[r2SCAN meta-GGA] InSn2 (space group C2/m, no. 12): mean In Bader volume = 25.8 Å^3, mean Sn Bader volume = 27.5 Å^3
[r2SCAN meta-GGA] Mg2Au8In (space group Immm, no. 71): mean Mg Bader volume = 5.5 Å^3, mean Au Bader volume = 21.8 Å^3, mean In Bader volume = 15.0 Å^3
[r2SCAN+U] AgNiF3 (space group Pnma, no. 62): mean Ag Bader volume = 17.6 Å^3, mean Ni Bader volume = 8.5 Å^3, mean F Bader volume = 11.6 Å^3
[r2SCAN+U] Li4Cu3Cr3Sb2O16 (space group Cm, no. 8): mean Li Bader volume = 2.9 Å^3, mean Cu Bader volume = 8.0 Å^3, mean Cr Bader volume = 7.4 Å^3, mean Sb Bader volume = 9.3 Å^3, mean O Bader volume = 12.8 Å^3
[r2SCAN meta-GGA] BaRhIrGa2 (space group P4/nmm, no. 129): mean Ba Bader volume = 23.3 Å^3, mean Rh Bader volume = 20.8 Å^3, mean Ir Bader volume = 26.6 Å^3, mean Ga Bader volume = 14.9 Å^3
[r2SCAN meta-GGA] Ca2Pt2Sn (space group Immm, no. 71): mean Ca Bader volume = 13.9 Å^3, mean Pt Bader volume = 28.9 Å^3, mean Sn Bader volume = 27.4 Å^3
[r2SCAN+rVV10] C18H34N4O6 (space group P-1, no. 2): mean C Bader volume = 7.3 Å^3, mean H Bader volume = 5.7 Å^3, mean O Bader volume = 17.4 Å^3, mean N Bader volume = 13.4 Å^3
[r2SCAN meta-GGA] ZrRh3Ga2 (space group P-3m1, no. 164): mean Zr Bader volume = 12.1 Å^3, mean Rh Bader volume = 17.6 Å^3, mean Ga Bader volume = 12.2 Å^3
[r2SCAN meta-GGA] Sr2Cu3AlGe4 (space group P-4m2, no. 115): mean Sr Bader volume = 17.9 Å^3, mean Cu Bader volume = 16.2 Å^3, mean Al Bader volume = 9.4 Å^3, mean Ge Bader volume = 23.7 Å^3
[r2SCAN meta-GGA] VCo5Ir6 (space group Immm, no. 71): mean V Bader volume = 8.3 Å^3, mean Co Bader volume = 9.7 Å^3, mean Ir Bader volume = 16.1 Å^3
[r2SCAN meta-GGA] Sc6Zn2ON (space group Fm-3m, no. 225): mean Sc Bader volume = 12.3 Å^3, mean Zn Bader volume = 33.3 Å^3, mean O Bader volume = 12.1 Å^3, mean N Bader volume = 14.0 Å^3
[r2SCAN meta-GGA] Ni2AuGe4 (space group R-3m): mean Ni Bader volume = 12.2 Å^3, mean Au Bader volume = 22.0 Å^3, mean Ge Bader volume = 16.1 Å^3
[r2SCAN meta-GGA] LaPdGe (space group P-6m2): mean La Bader volume = 21.8 Å^3, mean Pd Bader volume = 23.3 Å^3, mean Ge Bader volume = 23.0 Å^3
[r2SCAN meta-GGA] TaW2 (space group Fmmm, no. 69): mean Ta Bader volume = 15.3 Å^3, mean W Bader volume = 17.1 Å^3
[r2SCAN meta-GGA] Cu2ZnO4 (space group Fd-3m, no. 227): mean Cu Bader volume = 7.5 Å^3, mean Zn Bader volume = 10.5 Å^3, mean O Bader volume = 11.3 Å^3
[r2SCAN meta-GGA] Sr2MgGa (space group Fm-3m, no. 225): mean Sr Bader volume = 23.0 Å^3, mean Mg Bader volume = 36.2 Å^3, mean Ga Bader volume = 46.7 Å^3
[r2SCAN meta-GGA] Mg2Rh5SnSi2 (space group P4/mbm, no. 127): mean Mg Bader volume = 5.8 Å^3, mean Rh Bader volume = 20.5 Å^3, mean Sn Bader volume = 17.0 Å^3, mean Si Bader volume = 10.7 Å^3
[r2SCAN+U] V(PO4)Cl (space group C2/c, no. 15): mean V Bader volume = 7.3 Å^3, mean P Bader volume = 2.8 Å^3, mean O Bader volume = 15.1 Å^3, mean Cl Bader volume = 24.9 Å^3
[r2SCAN meta-GGA] CaCu4Sn2 (space group I4/mcm, no. 140): mean Ca Bader volume = 15.2 Å^3, mean Cu Bader volume = 15.1 Å^3, mean Sn Bader volume = 24.5 Å^3
[r2SCAN+rVV10] As8Se9 (space group R-3m, no. 166): mean As Bader volume = 19.2 Å^3, mean Se Bader volume = 26.4 Å^3
[r2SCAN+rVV10] bismuth trifluoride (BiF3) (space group Cmcm, no. 63): mean Bi Bader volume = 16.1 Å^3, mean F Bader volume = 11.8 Å^3
[r2SCAN meta-GGA] Ba2Au3In2 (space group C2/m, no. 12): mean Ba Bader volume = 29.1 Å^3, mean Au Bader volume = 35.5 Å^3, mean In Bader volume = 25.5 Å^3
[r2SCAN+rVV10] CuTeBr (space group P2_1/c, no. 14): mean Cu Bader volume = 13.4 Å^3, mean Te Bader volume = 32.6 Å^3, mean Br Bader volume = 34.1 Å^3
[r2SCAN+U] BaPu2O4 (space group Fd-3m, no. 227): mean Ba Bader volume = 29.4 Å^3, mean Pu Bader volume = 19.3 Å^3, mean O Bader volume = 16.9 Å^3
[r2SCAN meta-GGA] K3MnN3 (space group C2/m, no. 12): mean K Bader volume = 19.6 Å^3, mean Mn Bader volume = 8.9 Å^3, mean N Bader volume = 18.7 Å^3
[r2SCAN meta-GGA] Y3Pd2Al9 (space group Immm): mean Y Bader volume = 16.1 Å^3, mean Pd Bader volume = 27.4 Å^3, mean Al Bader volume = 17.5 Å^3
[r2SCAN meta-GGA] Ca2Pd4GaAl3 (space group P-4m2, no. 115): mean Ca Bader volume = 14.0 Å^3, mean Pd Bader volume = 28.6 Å^3, mean Ga Bader volume = 17.3 Å^3, mean Al Bader volume = 9.7 Å^3
[r2SCAN meta-GGA] HfTa2Co9 (space group R-3m, no. 166): mean Hf Bader volume = 13.5 Å^3, mean Ta Bader volume = 14.7 Å^3, mean Co Bader volume = 12.2 Å^3
[r2SCAN+rVV10] K3NbTe4 (space group I-43m, no. 217): mean K Bader volume = 23.4 Å^3, mean Nb Bader volume = 18.2 Å^3, mean Te Bader volume = 53.4 Å^3
[r2SCAN+U+rVV10] Sn2VF6 (space group C2/m, no. 12): mean Sn Bader volume = 20.4 Å^3, mean V Bader volume = 10.8 Å^3, mean F Bader volume = 13.3 Å^3
[r2SCAN+U] KNiTc2O8 (space group C2/m, no. 12): mean K Bader volume = 20.1 Å^3, mean Ni Bader volume = 8.6 Å^3, mean Tc Bader volume = 11.7 Å^3, mean O Bader volume = 16.8 Å^3
[r2SCAN+rVV10] NbNi2Te3 (space group P2_1/m, no. 11): mean Ni Bader volume = 12.9 Å^3, mean Nb Bader volume = 14.4 Å^3, mean Te Bader volume = 32.2 Å^3